Calculated properties

## bct tin (I4/mmm, #139)
DFT (PBEsol) results
cell volume V (2 atoms): 52.75 Å³

## GeSnTh<sub>3</sub> (Cmmm, #65)
DFT (r2SCAN) results
cell volume V (Z = 4): 573.0 Å³

## hcp tantalum metal
revTPSS results
cell volume V: 36.35 Å³
number of atoms in the cell: 2
volume per atom: 18.17 Å³

## Rh2Pt (Pnma)
DFT (r2SCAN) results
cell volume V (12 atoms): 170.9 Å³
volume per atom: 14.24 Å³

## AlLa<sub>2</sub>O<sub>7</sub>Ta (Cmmm, #65)
DFT (r2SCAN) results
cell volume V (22 atoms): 313.6 Å³

## AlIn<sub>3</sub>Pd<sub>4</sub> (P4/mmm, #123)
SevenNet-0 (machine-learned potential) results
cell volume V: 137.5 Å³
number of formula units Z: 1
volume per atom: 17.19 Å³

## AlInNa<sub>2</sub>Se<sub>4</sub> (I-4, #82)
OFR2 results
cell volume V: 442.8 Å³
number of atoms in the cell: 16

## BiO<sub>3</sub>Ru (R3c, #161)
DFT (r2SCAN) results
cell volume V (hexagonal axes): 363.7 Å³
number of atoms in the cell: 30

## GeN<sub>8</sub>Si<sub>2</sub>Sn<sub>3</sub> (Pm, #6)
DFT (PBEsol) results
cell volume V: 187.7 Å³
number of formula units Z: 1

## Ba<sub>2</sub>Bi<sub>3</sub> (Immm, #71)
r2SCAN+rVV10 results
cell volume V: 385.1 Å³
number of formula units Z: 2
volume per atom: 38.51 Å³

## Al<sub>2</sub>N<sub>5</sub>Sc<sub>3</sub> (C2/m, #12)
MACE-MPA-0 (machine-learned potential) results
cell volume V: 206.7 Å³
number of formula units Z: 2
volume per atom: 10.33 Å³

## CaNaP (F-43m, #216)
N12 results
cell volume V: 295.5 Å³
number of formula units Z: 4